Computed values

r²SCAN run on GaLaSi2 (space group P-3m1) finished: zz component of the La electric-field-gradient tensor in its principal axis system = 0.10 ×10²¹ V/m², asymmetry parameter of the electric field gradient at La = 0.00, magnitude of the La quadrupole coupling constant = 0.484 MHz, highest NQR transition frequency for La = 0.104 MHz, zz component of the Ga electric-field-gradient tensor in its principal axis system = 1.14 ×10²¹ V/m², asymmetry parameter of the electric field gradient at Ga = 0.00
r²SCAN run on SnPd2BaSb (space group P4/nmm) finished: zz component of the Sb electric-field-gradient tensor in its principal axis system = 6.13 ×10²¹ V/m², asymmetry parameter of the electric field gradient at Sb = 0.00, magnitude of the Sb quadrupole coupling constant = 80.4 MHz, highest NQR transition frequency for Sb = 24.1 MHz
r²SCAN run on Mg10Si3O18H4 (space group Pnnm) finished: zz component of the H electric-field-gradient tensor in its principal axis system = 3.65 ×10²¹ V/m², asymmetry parameter of the electric field gradient at H = 0.04, magnitude of the H quadrupole coupling constant = 0.252 MHz, highest NQR transition frequency for H = 0.192 MHz
r²SCAN+rVV10 run on PaGaRbCl6 (space group P-31c) finished: zz component of the Rb electric-field-gradient tensor in its principal axis system = 2.24 ×10²¹ V/m², asymmetry parameter of the electric field gradient at Rb = 0.00, magnitude of the Rb quadrupole coupling constant = 7.24 MHz, highest NQR transition frequency for Rb = 3.62 MHz, zz component of the Ga electric-field-gradient tensor in its principal axis system = 1.44 ×10²¹ V/m², asymmetry parameter of the electric field gradient at Ga = 0.00
r²SCAN run on Tl2SrMgF6 (space group C2/m) finished: zz component of the Mg electric-field-gradient tensor in its principal axis system = -0.143 ×10²¹ V/m², asymmetry parameter of the electric field gradient at Mg = 0.70, magnitude of the Mg quadrupole coupling constant = 0.689 MHz, highest NQR transition frequency for Mg = 0.192 MHz
r²SCAN run on SnZnAu6 (space group C2/m) finished: zz component of the Zn electric-field-gradient tensor in its principal axis system = -6.57 ×10²¹ V/m², asymmetry parameter of the electric field gradient at Zn = 0.21, magnitude of the Zn quadrupole coupling constant = 19.4 MHz, highest NQR transition frequency for Zn = 5.77 MHz, zz component of the Sn electric-field-gradient tensor in its principal axis system = -6.37 ×10²¹ V/m², asymmetry parameter of the electric field gradient at Sn = 0.06
r²SCAN run on Y6C2O2N (space group C2/m) finished: zz component of the C electric-field-gradient tensor in its principal axis system = 0.53 ×10²¹ V/m², asymmetry parameter of the electric field gradient at C = 0.26, zz component of the O electric-field-gradient tensor in its principal axis system = -0.91 ×10²¹ V/m², asymmetry parameter of the electric field gradient at O = 0.36, magnitude of the O quadrupole coupling constant = 0.564 MHz, highest NQR transition frequency for O = 0.165 MHz
r²SCAN run on Cu3AsS (space group P21/m) finished: zz component of the As electric-field-gradient tensor in its principal axis system = 3.05 ×10²¹ V/m², asymmetry parameter of the electric field gradient at As = 0.37, magnitude of the As quadrupole coupling constant = 22.9 MHz, highest NQR transition frequency for As = 11.7 MHz, zz component of the S electric-field-gradient tensor in its principal axis system = 2.87 ×10²¹ V/m², asymmetry parameter of the electric field gradient at S = 0.30
r²SCAN run on In4Mg4La3 (space group Immm) finished: zz component of the Mg electric-field-gradient tensor in its principal axis system = -0.60 ×10²¹ V/m², asymmetry parameter of the electric field gradient at Mg = 0.50, magnitude of the Mg quadrupole coupling constant = 2.87 MHz, highest NQR transition frequency for Mg = 0.825 MHz
r²SCAN run on KSbBr2F4 (space group P42/m) finished: zz component of the K electric-field-gradient tensor in its principal axis system = 0.131 ×10²¹ V/m², asymmetry parameter of the electric field gradient at K = 0.00, magnitude of the K quadrupole coupling constant = 0.190 MHz, highest NQR transition frequency for K = 0.095 MHz, zz component of the Sb electric-field-gradient tensor in its principal axis system = -6.01 ×10²¹ V/m², asymmetry parameter of the electric field gradient at Sb = 0.14
r²SCAN+rVV10 run on ZrAgNaTe3 (space group P21/m) finished: zz component of the Na electric-field-gradient tensor in its principal axis system = 0.34 ×10²¹ V/m², asymmetry parameter of the electric field gradient at Na = 0.35, magnitude of the Na quadrupole coupling constant = 0.867 MHz, highest NQR transition frequency for Na = 0.442 MHz, zz component of the Ag electric-field-gradient tensor in its principal axis system = 1.65 ×10²¹ V/m², asymmetry parameter of the electric field gradient at Ag = 0.37
r²SCAN+U run on Mn2Na2Cl3F3 (space group R32) finished: zz component of the Na electric-field-gradient tensor in its principal axis system = 0.68 ×10²¹ V/m², asymmetry parameter of the electric field gradient at Na = 0.00, magnitude of the Na quadrupole coupling constant = 1.70 MHz, highest NQR transition frequency for Na = 0.852 MHz, zz component of the Mn electric-field-gradient tensor in its principal axis system = -0.33 ×10²¹ V/m², asymmetry parameter of the electric field gradient at Mn = 0.00